DFT results

1. PbS₂Sr (space group R-3m, no. 166): PET-OMat-S (machine-learned potential) unit-cell volume (hexagonal axes, 12 atoms) 331.7 Å³
2. AsF₃ (space group R3m, no. 160): r²SCAN+rVV10 unit-cell volume (hexagonal axes, 12 atoms) 192.4 Å³
3. CrNi₃Sb₄ (space group P-3m1, no. 164): r²SCAN unit cell volume (8 atoms) 145.0 Å³
4. NiMnO3 (space group Pnma): r²SCAN+U volume of the unit cell 182.6 Å³, number of formula units Z 4
5. Ag5Cu3 (space group C2/m): GGA-PBEsol unit cell volume 235.4 Å³, number of atoms in the cell 16, volume per atom 14.71 Å³
6. As₃In₄N (space group P-43m, no. 215): PET-OMAD-S (machine-learned potential) volume of the conventional unit cell 196.5 Å³, number of formula units Z 1, volume per atom 24.57 Å³
7. BaPS3 (space group P21/c): r²SCAN unit cell volume 528.6 Å³, number of formula units Z 4
8. Mg₂Se₃Ta (space group P-3m1, no. 164): DFT-LDA cell volume V 114.0 Å³, number of atoms in the cell 6
9. GdLiO₄Si (space group Pnma, no. 62): PBE+U unit cell volume 354.2 Å³, number of atoms in the cell 28
10. Bi₆O₁₂Tc (space group P-1, no. 2): r²SCAN volume of the conventional unit cell 289.8 Å³, number of atoms in the cell 19, volume per atom 15.25 Å³
11. GaLiSe₂ (space group P-4m2, no. 115): vdW-DF-C09 unit-cell volume 92.89 Å³, number of atoms in the cell 4, volume per atom 23.22 Å³
12. NiPdTi₄ (space group P4/mmm, no. 123): GGA-PBEsol conventional cell volume (6 atoms) 89.03 Å³
13. Ge₆PbSi (space group I-4, no. 82): r²SCAN+SOC unit cell volume 388.6 Å³, number of atoms in the cell 16, volume per atom 24.29 Å³
14. Al4P3N (space group Pm-3m): PET-OMat-S (machine-learned potential) unit cell volume 115.9 Å³, number of formula units Z 1
15. CaO₈V₂Zr (space group I-4m2, no. 119): r²SCAN unit-cell volume (Z = 2) 303.5 Å³
16. AlSc2N3 (space group P-3m1): PET-MAD-S 1.6+D3(BJ) (machine-learned potential) cell volume V 60.78 Å³, number of atoms in the cell 6, volume per atom 10.13 Å³